Ga₂Pd₃Sr₃ in Cmcm, No. 63 / r2SCAN / unit cell volume (32 atoms) 771.5 Å³ / volume per atom 24.11 Å³
Be₄TeSe₃ in P-43m, No. 215 / PBE / unit cell volume 149.9 Å³ / number of atoms in the cell 8
SnCa₂O₄ in I4/mmm, No. 139 / rigid-ion Morse (force field) / cell volume V (14 atoms) 191.8 Å³ / volume per atom 13.70 Å³
La₂H₃P₃O₉ in Pnma, No. 62 / r2SCAN / conventional cell volume (68 atoms) 858.8 Å³ / volume per atom 12.63 Å³
chalcopyrite AlGaP₂ / PBEsol / unit cell volume 324.6 Å³ / number of formula units Z 4
CuGeBi in F-43m, No. 216 / r2SCAN / volume of the unit cell (Z = 4) 259.8 Å³
Ce15B8N25 in R-3c / revPBE / cell volume V (hexagonal axes, 288 atoms) 3684 Å³
Rh4Ni2AlIn5 in I4/mmm / MACE-MPA-0 (machine-learned potential) / unit cell volume (24 atoms) 383.9 Å³ / volume per atom 16.00 Å³
cubic HfO₂ / PBEsol / conventional cell volume (Z = 4) 128.3 Å³
ReMgF₆ in R-3, No. 148 / r2SCAN / conventional cell volume (hexagonal axes, 24 atoms) 316.1 Å³ / volume per atom 13.17 Å³
GaIn₃Sr₂S₈ in P222, No. 16 / r2SCAN / volume of the unit cell 359.8 Å³ / number of formula units Z 1 / volume per atom 25.70 Å³
Mo₃Ge in P4/mmm, No. 123 / r2SCAN+SOC / conventional cell volume 60.89 Å³ / number of atoms in the cell 4
Nb₂Zr in P4/nmm, No. 129 / r2SCAN+D4 / unit cell volume (Z = 2) 117.5 Å³
NbN in P6₃mc, No. 186 / SevenNet-l3i5 (machine-learned potential) / volume of the conventional unit cell (Z = 2) 53.76 Å³
GaPtNiCa₂ in Cm, No. 8 / HSE06 / volume of the conventional unit cell 205.1 Å³ / number of atoms in the cell 10
Zr₃PbO₇ in P2₁/m, No. 11 / r2SCAN / unit cell volume 326.3 Å³ / number of atoms in the cell 22 / volume per atom 14.83 Å³
TaAs in I4₁md, No. 109 / r2SCAN / unit cell volume 139.1 Å³ / number of atoms in the cell 8
Fr2AgBiI6 in Fm-3m / r2SCAN+rVV10 / volume of the unit cell (40 atoms) 1745 Å³
CuHfSiAs in P4/nmm, No. 129 / r2SCAN / volume of the unit cell (8 atoms) 126.6 Å³
Sc₄Sr₃O₉ in R3, No. 146 / r2SCAN+rVV10 / unit cell volume (hexagonal axes) 651.4 Å³ / number of formula units Z 3 / volume per atom 13.57 Å³
Na₂RbF₃ in Immm, No. 71 / LDA / conventional cell volume (Z = 2) 177.6 Å³
fcc Cu / BLYP / conventional cell volume 50.76 Å³ / number of atoms in the cell 4 / volume per atom 12.69 Å³
ZnPdPtTi in I-4m2, No. 119 / optB88-vdW / conventional cell volume (Z = 2) 120.2 Å³
matlockite-type GdOCl / SevenNet-0 (machine-learned potential) / unit cell volume 109.2 Å³ / number of formula units Z 2